Computed values

| Formula | Symmetry | Case | Method | Remark | Result | experimental value |
|---|---|---|---|---|---|---|
| cubic perovskite calcium stannate | - | - | LMBJ | - | calculated band gap Eg 3.88 eV | CaSnO3 (orthorhombic perovskite, Pnma): band gap 4.4 eV |
| Nb8Ni | I4/mmm | - | r2SCAN meta-GGA | - | nearest-neighbour Nb–Ni distance 2.77 Å; minimum Nb–Nb interatomic distance 2.79 Å | - |
| 1T-vanadium diselenide | - | -2% uniaxial strain along [0001] | PBEsol+DMFT | - | largest long-lived d-shell local moment in the paramagnetic state 0.633 μ_B; largest unscreened (instantaneous) d-shell local moment 1.932 μ_B; quasiparticle mass renormalization 1.602 | - |
| Bi4O7 | P-1 | - | r2SCAN meta-GGA | - | m* of holes at 11° from the a-axis 1.9 m_0; hole mass mh at 20° off the b-axis 3.9 m_0; mh at 18° to the (001) plane normal 6.6 m_0 | - |
| Ca2V2S3O3 | Fmm2 | - | GAM | not the ground state | D(E) averaged from about 0.2 eV below to about 0.2 eV above EF 0.355 states/eV per atom; spin polarization near EF 99.90 %; maximum local spin moment 1.145 μ_B | - |
| glassy Ge–Si–Te (12 at.% Ge, 30 at.% Si and 58 at.% Te) | - | - | r2SCAN+rVV10 | a learned potential made the glass; this method failed its lab check; its conductivities tend to be low | harmonic (Allen-Feldman) thermal conductivity at 600 K 0.129 W/mK | - |
| InF3 | Pm-3m | electrons | r2SCAN with spin–orbit coupling | - | (S²σ/τ)_max at T = 300 K 2.8 ×10¹⁰ W/(m K² s); (S²σ/τ)_max at T = 600 K 7.7 ×10¹⁰ W/(m K² s); (S²σ/τ)_max at T = 900 K 14 ×10¹⁰ W/(m K² s) | - |
| ordered PbS0.75Te0.25 | C2/m | - | HSE06 hybrid DFT | - | calculated band gap Eg 0.95 eV | - |
| lead(II,IV) oxide (Pb3O4) | Pbam | at 9 GPa | DFT-LDA | - | me* 0.45 m_0 | - |
| beryllium (Be) | P63/mmc | - | DFT (PBEsol) | - | incompressibility 124 GPa | bulk modulus 117 GPa (compressibility) |
| lithium cobalt fluorosulfate (LiCo(SO4)F) | P-1 | - | r2SCAN+U | - | net magnetic moment μ 0.00 μ_B/atom | - |
| black sodalite (Na4Al3Si3O12) | - | at 600 K | r2SCAN meta-GGA | - | κL 2.2 W/mK; isotopically pure lattice thermal conductivity 2.2 W/mK; lattice thermal conductivity of a polycrystal with 100 nm grains 1.8 W/mK; lattice thermal diffusivity (D_lat) 0.98 mm²/s; ρc_v 2.30 MJ/(m³ K); anharmonic phonon linewidth as a percentage of phonon frequency (weighted by heat capacity) 5.5 | - |
| Ba3P3N7 | P2/c | - | r2SCAN meta-GGA | - | shear modulus G 45.5 GPa; E 118 GPa; Poisson coefficient 0.30; theoretical density 5.11 g/cm^3; K 94.3 GPa; universal anisotropy factor AU 1.6 | - |
| NiPt2Zn4 | R-3m | - | r2SCAN meta-GGA | - | bare intraband plasma frequency ħω_p 6.11 eV; minimum principal-axis bare plasma energy ħω_p,min 5.64 eV; lowest bulk plasmon energy 13.71 eV; plasmonic quality factor −ε1/ε2 at 633 nm 0.80; opaque-surface solar absorptance α_sol 31 %; visible light transmittance of a 10 nm film 32 % | - |
| MnRu3Si4 | P1 | - | PBEsol+DMFT at 600 K with a fixed double counting | - | minimum of the magnetic-ion character at the VBM and at the CBM (DMFT, 0 if gapless or if the gap is set by a wide band) 0.00 % | - |
| ZnMnCr4S8 | F-43m | - | HSE06 hybrid DFT | - | calculated direct band gap 1.85 eV | - |
| lanthanum iodide (LaI3) | Cmcm | - | r2SCAN+rVV10 | - | E_exf per unit area 14.4 meV/Å²; exfoliation energy 80 meV atom⁻¹; monolayer ionization potential 6.30 eV; monolayer electron affinity 3.78 eV | - |
| tetragonal VNi3(112)/cubic GeTe(111) contact | - | - | r2SCAN+rVV10 with HSE06 band edges | this method failed a lab check: a barrier's change between two metals on one substrate | barrier height ΦBn 0.05 eV; barrier height ΦBp 0.23 eV | - |
| Tl4Sc3NpTe8 | R-3m | - | r2SCAN+rVV10 | - | basal-plane hole effective mass 0.36 m_0; effective mass of holes in the c direction 0.17 m_0 | - |
| ZrNi4Zn8 | I4/mmm | - | r2SCAN meta-GGA | - | enthalpy of formation -0.27 eV atom⁻¹ | - |
| KBa2AcF8 | I-4m2 | - | r2SCAN meta-GGA | - | electron effective mass for density of states calculations 0.52 m_0; effective density of states in the conduction band at 300 K 9.4e+18 cm^-3; energy of the next conduction band above the lowest one 0.62 eV; hole mass 16 m_0; mh* (DOS) 23 m_0; NV (300 K) 2.8e+21 cm^-3 | - |
| Sc2Rh5ZnB2 | P4/mbm | - | r2SCAN meta-GGA | - | average Sc Bader charge 1.64 e; average Rh Bader charge -0.67 e; average Zn Bader charge 0.27 e; average B Bader charge -0.10 e | - |
| Ba4Sn2O | P21/m | - | HSE06 with spin–orbit coupling | - | intrinsic S at T = 300 K (DOS scattering model) 3 μV K⁻¹; intrinsic S at T = 600 K (DOS scattering model) 32 μV K⁻¹; intrinsic S at T = 900 K (DOS scattering model) 36 μV K⁻¹ | - |
| amorphous Si48H28C18N6 at 1.951 g/cm³ | - | - | r2SCAN+rVV10 | a learned potential made the glass; the alloy has partly unmixed | pressure (p) -2.2 GPa | - |